DFT results

r2SCAN+rVV10 gives alpha-mercuric iodide (HgI2) (P4₂/nmc) an isochoric heat capacity (50 K) of 52.2 J/(mol K), an isochoric heat capacity (100 K) of 66.9 J/(mol K), an isochoric heat capacity (200 K) of 72.6 J/(mol K), an isochoric heat capacity (298 K) of 73.8 J/(mol K), an isochoric heat capacity (600 K) of 74.7 J/(mol K) and an isochoric heat capacity (1000 K) of 74.7 J/(mol K). When it is measured, the heat capacity is 77.75 J/(mol K) (298 K). r2SCAN predicts that tetragonal pentamolybdenum trisilicide (Mo5Si3) (I4/mcm) has an isochoric heat capacity (50 K) of 25.6 J/(mol K), an isochoric heat capacity (100 K) of 88.0 J/(mol K), an isochoric heat capacity (200 K) of 152.8 J/(mol K), an isochoric heat capacity (298 K) of 175.2 J/(mol K), an isochoric heat capacity (600 K) of 192.8 J/(mol K) and an isochoric heat capacity (1000 K) of 196.8 J/(mol K). Measurements on it find a heat capacity of 43.095 cal/(mol K) (298 K). r2SCAN gives LaZrSbO6 (P312) an isochoric heat capacity (50 K) of 31.5 J/(mol K), an isochoric heat capacity (100 K) of 73.8 J/(mol K), an isochoric heat capacity (200 K) of 137.7 J/(mol K), an isochoric heat capacity (298 K) of 172.8 J/(mol K), an isochoric heat capacity (600 K) of 208.8 J/(mol K) and an isochoric heat capacity (1000 K) of 218.7 J/(mol K). r2SCAN predicts that Sr4Ir6O19 (I23) has an isochoric heat capacity (50 K) of 110 J/(mol K), an isochoric heat capacity (100 K) of 249 J/(mol K), an isochoric heat capacity (200 K) of 450 J/(mol K), an isochoric heat capacity (298 K) of 560 J/(mol K), an isochoric heat capacity (600 K) of 673 J/(mol K) and an isochoric heat capacity (1000 K) of 705 J/(mol K). r2SCAN gives YbCdPb (P-62m) an isochoric heat capacity (50 K) of 50.7 J/(mol K), an isochoric heat capacity (100 K) of 67.2 J/(mol K), an isochoric heat capacity (200 K) of 72.6 J/(mol K), an isochoric heat capacity (298 K) of 73.8 J/(mol K), an isochoric heat capacity (600 K) of 74.7 J/(mol K) and an isochoric heat capacity (1000 K) of 74.7 J/(mol K). r2SCAN+U gives BaSr2Fe2O6 (I4/mmm) an isochoric heat capacity (50 K) of 46 J/(mol K), an isochoric heat capacity (100 K) of 117 J/(mol K), an isochoric heat capacity (200 K) of 196 J/(mol K), an isochoric heat capacity (298 K) of 231 J/(mol K), an isochoric heat capacity (600 K) of 262 J/(mol K) and an isochoric heat capacity (1000 K) of 270 J/(mol K). r2SCAN+U gives Sr2MnSn2O8 (C2/m) an isochoric heat capacity (50 K) of 38 J/(mol K), an isochoric heat capacity (100 K) of 100 J/(mol K), an isochoric heat capacity (200 K) of 196 J/(mol K), an isochoric heat capacity (298 K) of 250 J/(mol K), an isochoric heat capacity (600 K) of 302 J/(mol K) and an isochoric heat capacity (1000 K) of 316 J/(mol K). r2SCAN gives PtLa₂O₄ (Cmce) an isochoric heat capacity (50 K) of 32.9 J/(mol K), an isochoric heat capacity (100 K) of 74.2 J/(mol K), an isochoric heat capacity (200 K) of 123.9 J/(mol K), an isochoric heat capacity (298 K) of 146.3 J/(mol K), an isochoric heat capacity (600 K) of 166.6 J/(mol K) and an isochoric heat capacity (1000 K) of 171.5 J/(mol K). r2SCAN gives RhYSi (Pnma) an isochoric heat capacity (50 K) of 18.0 J/(mol K), an isochoric heat capacity (100 K) of 43.2 J/(mol K), an isochoric heat capacity (200 K) of 63.3 J/(mol K), an isochoric heat capacity (298 K) of 69.0 J/(mol K), an isochoric heat capacity (600 K) of 73.2 J/(mol K) and an isochoric heat capacity (1000 K) of 74.4 J/(mol K). r2SCAN+U+rVV10 gives manganese hydrazinium sulfate (Mn(N2H5)2(SO4)2) (P1̄) an isochoric heat capacity (50 K) of 52 J/(mol K), an isochoric heat capacity (100 K) of 125 J/(mol K), an isochoric heat capacity (200 K) of 220 J/(mol K), an isochoric heat capacity (298 K) of 282 J/(mol K), an isochoric heat capacity (600 K) of 410 J/(mol K) and an isochoric heat capacity (1000 K) of 495 J/(mol K). r2SCAN gives Ru₃Ta (Pm3̄m) an isochoric heat capacity (50 K) of 30.0 J/(mol K), an isochoric heat capacity (100 K) of 68.4 J/(mol K), an isochoric heat capacity (200 K) of 90.4 J/(mol K), an isochoric heat capacity (298 K) of 95.2 J/(mol K), an isochoric heat capacity (600 K) of 98.8 J/(mol K) and an isochoric heat capacity (1000 K) of 99.2 J/(mol K). r2SCAN predicts that Ga₂Mn₃Ho₃Si (P6̄2m) has an isochoric heat capacity (50 K) of 74.7 J/(mol K), an isochoric heat capacity (100 K) of 154.8 J/(mol K), an isochoric heat capacity (200 K) of 202.5 J/(mol K), an isochoric heat capacity (298 K) of 214.2 J/(mol K), an isochoric heat capacity (600 K) of 221.4 J/(mol K) and an isochoric heat capacity (1000 K) of 223.2 J/(mol K). r2SCAN+U gives LiMn(SO4)(OH) (P21/c) an isochoric heat capacity (50 K) of 22.5 J/(mol K), an isochoric heat capacity (100 K) of 58.5 J/(mol K), an isochoric heat capacity (200 K) of 109.8 J/(mol K), an isochoric heat capacity (298 K) of 142.2 J/(mol K), an isochoric heat capacity (600 K) of 187.2 J/(mol K) and an isochoric heat capacity (1000 K) of 205.2 J/(mol K). r2SCAN gives HfHo₂S₅ (Pnma) an isochoric heat capacity (50 K) of 48.0 J/(mol K), an isochoric heat capacity (100 K) of 108.8 J/(mol K), an isochoric heat capacity (200 K) of 164.8 J/(mol K), an isochoric heat capacity (298 K) of 182.4 J/(mol K), an isochoric heat capacity (600 K) of 195.2 J/(mol K) and an isochoric heat capacity (1000 K) of 197.6 J/(mol K). r2SCAN+rVV10 predicts that ordered Sn₀.₅Ge₀.₅Te (Pm) has an isochoric heat capacity (50 K) of 29.0 J/(mol K), an isochoric heat capacity (100 K) of 42.6 J/(mol K), an isochoric heat capacity (200 K) of 47.8 J/(mol K), an isochoric heat capacity (298 K) of 49.0 J/(mol K), an isochoric heat capacity (600 K) of 49.6 J/(mol K) and an isochoric heat capacity (1000 K) of 49.8 J/(mol K). r2SCAN predicts that LaRu2Al2B (P4/mmm) has an isochoric heat capacity (50 K) of 26.4 J/(mol K), an isochoric heat capacity (100 K) of 66.6 J/(mol K), an isochoric heat capacity (200 K) of 110.4 J/(mol K), an isochoric heat capacity (298 K) of 127.8 J/(mol K), an isochoric heat capacity (600 K) of 143.4 J/(mol K) and an isochoric heat capacity (1000 K) of 147.6 J/(mol K). r2SCAN predicts that In₂GeS₄ (Pnma) has an isochoric heat capacity (50 K) of 50.4 J/(mol K), an isochoric heat capacity (100 K) of 101.5 J/(mol K), an isochoric heat capacity (200 K) of 147.7 J/(mol K), an isochoric heat capacity (298 K) of 161.0 J/(mol K), an isochoric heat capacity (600 K) of 170.8 J/(mol K) and an isochoric heat capacity (1000 K) of 173.6 J/(mol K). r2SCAN+rVV10 predicts that Zn₂CdMgSe₄ (I4̄2m) has an isochoric heat capacity (50 K) of 69.6 J/(mol K), an isochoric heat capacity (100 K) of 131.2 J/(mol K), an isochoric heat capacity (200 K) of 176.0 J/(mol K), an isochoric heat capacity (298 K) of 188.0 J/(mol K), an isochoric heat capacity (600 K) of 196.8 J/(mol K) and an isochoric heat capacity (1000 K) of 198.4 J/(mol K). r2SCAN predicts that SrPtIn2 (Cmcm) has an isochoric heat capacity (50 K) of 52.4 J/(mol K), an isochoric heat capacity (100 K) of 82.8 J/(mol K), an isochoric heat capacity (200 K) of 95.2 J/(mol K), an isochoric heat capacity (298 K) of 97.6 J/(mol K), an isochoric heat capacity (600 K) of 99.2 J/(mol K) and an isochoric heat capacity (1000 K) of 99.6 J/(mol K). r2SCAN gives zinc tantalate (ZnTa2O6) (P321) an isochoric heat capacity (50 K) of 24.3 J/(mol K), an isochoric heat capacity (100 K) of 68.4 J/(mol K), an isochoric heat capacity (200 K) of 135.0 J/(mol K), an isochoric heat capacity (298 K) of 171.0 J/(mol K), an isochoric heat capacity (600 K) of 207.0 J/(mol K) and an isochoric heat capacity (1000 K) of 217.8 J/(mol K). r2SCAN+rVV10 gives Zr₅Te₆ (P3̄m1) an isochoric heat capacity (50 K) of 104 J/(mol K), an isochoric heat capacity (100 K) of 200 J/(mol K), an isochoric heat capacity (200 K) of 252 J/(mol K), an isochoric heat capacity (298 K) of 264 J/(mol K), an isochoric heat capacity (600 K) of 272 J/(mol K) and an isochoric heat capacity (1000 K) of 274 J/(mol K). r2SCAN predicts that CsCN7 (P212121) has an isochoric heat capacity (50 K) of 55.8 J/(mol K), an isochoric heat capacity (100 K) of 81.0 J/(mol K), an isochoric heat capacity (200 K) of 106.2 J/(mol K), an isochoric heat capacity (298 K) of 127.8 J/(mol K), an isochoric heat capacity (600 K) of 175.5 J/(mol K) and an isochoric heat capacity (1000 K) of 201.6 J/(mol K). r2SCAN gives ZrMg₂O₄ (C2/m) an isochoric heat capacity (50 K) of 11.9 J/(mol K), an isochoric heat capacity (100 K) of 42.0 J/(mol K), an isochoric heat capacity (200 K) of 98.7 J/(mol K), an isochoric heat capacity (298 K) of 129.5 J/(mol K), an isochoric heat capacity (600 K) of 161.0 J/(mol K) and an isochoric heat capacity (1000 K) of 169.4 J/(mol K). r2SCAN+U predicts that Ce₂BaO₄ (Pnma) has an isochoric heat capacity (50 K) of 39.2 J/(mol K), an isochoric heat capacity (100 K) of 86.8 J/(mol K), an isochoric heat capacity (200 K) of 136.5 J/(mol K), an isochoric heat capacity (298 K) of 154.7 J/(mol K), an isochoric heat capacity (600 K) of 169.4 J/(mol K) and an isochoric heat capacity (1000 K) of 172.9 J/(mol K). r2SCAN gives RbNaO (P4/nmm) an isochoric heat capacity (50 K) of 21.9 J/(mol K), an isochoric heat capacity (100 K) of 43.8 J/(mol K), an isochoric heat capacity (200 K) of 63.3 J/(mol K), an isochoric heat capacity (298 K) of 69.0 J/(mol K), an isochoric heat capacity (600 K) of 73.2 J/(mol K) and an isochoric heat capacity (1000 K) of 74.4 J/(mol K). r2SCAN predicts that La2SeSF2 (P4mm) has an isochoric heat capacity (50 K) of 37.2 J/(mol K), an isochoric heat capacity (100 K) of 89.4 J/(mol K), an isochoric heat capacity (200 K) of 129.0 J/(mol K), an isochoric heat capacity (298 K) of 139.8 J/(mol K), an isochoric heat capacity (600 K) of 147.0 J/(mol K) and an isochoric heat capacity (1000 K) of 148.8 J/(mol K). r2SCAN gives Al₂Ga₂GeO₈ (C2/m) an isochoric heat capacity (50 K) of 16 J/(mol K), an isochoric heat capacity (100 K) of 64 J/(mol K), an isochoric heat capacity (200 K) of 160 J/(mol K), an isochoric heat capacity (298 K) of 221 J/(mol K), an isochoric heat capacity (600 K) of 290 J/(mol K) and an isochoric heat capacity (1000 K) of 311 J/(mol K). r2SCAN+U predicts that PdNi₂O₄ (Cmmm) has an isochoric heat capacity (50 K) of 13.3 J/(mol K), an isochoric heat capacity (100 K) of 46.9 J/(mol K), an isochoric heat capacity (200 K) of 102.9 J/(mol K), an isochoric heat capacity (298 K) of 133.0 J/(mol K), an isochoric heat capacity (600 K) of 162.4 J/(mol K) and an isochoric heat capacity (1000 K) of 170.1 J/(mol K). r2SCAN predicts that copper chromium diselenide (CuCrSe2) (R3m) has an isochoric heat capacity (50 K) of 30.4 J/(mol K), an isochoric heat capacity (100 K) of 64.4 J/(mol K), an isochoric heat capacity (200 K) of 88.0 J/(mol K), an isochoric heat capacity (298 K) of 94.0 J/(mol K), an isochoric heat capacity (600 K) of 98.4 J/(mol K) and an isochoric heat capacity (1000 K) of 99.2 J/(mol K). r2SCAN+rVV10 gives Cd₂SrCs₂Te₄ (C2/m) an isochoric heat capacity (50 K) of 143.1 J/(mol K), an isochoric heat capacity (100 K) of 196.2 J/(mol K), an isochoric heat capacity (200 K) of 216.9 J/(mol K), an isochoric heat capacity (298 K) of 220.5 J/(mol K), an isochoric heat capacity (600 K) of 223.2 J/(mol K) and an isochoric heat capacity (1000 K) of 224.1 J/(mol K). r2SCAN gives Y5Si3 (P63/mcm) an isochoric heat capacity (50 K) of 56.0 J/(mol K), an isochoric heat capacity (100 K) of 125.6 J/(mol K), an isochoric heat capacity (200 K) of 174.4 J/(mol K), an isochoric heat capacity (298 K) of 187.2 J/(mol K), an isochoric heat capacity (600 K) of 196.0 J/(mol K) and an isochoric heat capacity (1000 K) of 198.4 J/(mol K). In experiments on it, the heat capacity is 187.1 J/(mol K) (293.8 K). r2SCAN+rVV10 gives C₁₄H₁₄CoN₂O₈ (P1̄) an isochoric heat capacity (50 K) of 66 J/(mol K), an isochoric heat capacity (100 K) of 156 J/(mol K), an isochoric heat capacity (200 K) of 285 J/(mol K), an isochoric heat capacity (298 K) of 390 J/(mol K), an isochoric heat capacity (600 K) of 628 J/(mol K) and an isochoric heat capacity (1000 K) of 776 J/(mol K).